YInTe3 in Cmc21
functional: HSE06+D3
magnetic moment: 0.00 μB per formula unit

CsBiMgSe3 in Cmcm
functional: r²SCANh
net magnetic moment: 0.00 μB per formula unit

CaMg2Pd9 in R-3
functional: r²SCAN
total spin moment: 0.00 μB/formula unit

MnAl2 in P4/mmm
functional: PBEsol
remark: other calculations of this phase find no net moment
magnetic moment per formula unit: 1.16 μB

CuPdSe2 in Pmna
functional: r²SCAN
total spin moment: 0.00 μB/formula unit

germanous chloride (GeCl2) in Pnma
functional: r²SCAN+rVV10
net moment per formula unit: 0.00 μB

Ba2LuO3(O2) in P21/c
functional: r²SCAN
total magnetic moment: 0.00 μB per formula unit

Li6MgSn2 in Pnnm
functional: r²SCAN
net magnetic moment: 0.00 μB per formula unit

BiZrRuO6 in P312
functional: r²SCAN
net moment: 0.00 μB/formula unit

CH3BO2N2 in P2_1
functional: HSE06+D3
net moment: 0.00 μB/formula unit

BaCo2F6 in P-31m
functional: r²SCAN
total spin moment: 6.00 μB per formula unit

YCuOSe in P4/nmm
functional: HSEsol
magnetic moment: 0.00 μB/formula unit

Ca3PbS in Pm-3m
functional: r²SCAN
net magnetic moment: 0.00 μB per formula unit

Ca3LaH9 in P-3m1
functional: r²SCAN
net magnetic moment: 0.00 μB/formula unit

Mo3S4 in Pbam
functional: r²SCAN
net moment: 0.00 μB/formula unit

TbMgNi4 in F-43m
functional: r²SCAN
remark: 4f moments left out
magnetic moment per formula unit: 0.62 μB

CrRh4 in I4/m
functional: WC
magnetic moment: 1.60 μB/formula unit

Mn3CoSn8 in P422
functional: PBEsol
remark: doubtful
magnetic moment per formula unit: 0.12 μB

PdTiS2 in P4/mmm
functional: r²SCAN+rVV10
remark: the magnetic order is undecided
magnetic moment: 0.51 μB/formula unit

U4Os7Be6 in Im-3m
functional: r²SCAN
magnetic moment per formula unit: 3.59 μB

SrAg4Ge2 in Cmmm
functional: r²SCAN
total magnetic moment: 0.00 μB per formula unit

MnRuBi4 in P2/m
functional: v2-sregTM
remark: another spin order may be lower
magnetic moment: 3.55 μB/formula unit

TiP2 in Pnma
functional: r²SCAN
total magnetic moment: 0.00 μB per formula unit

BaPb4Se5 in I4/m
functional: r²SCAN+rVV10
magnetic moment: 0.00 μB per formula unit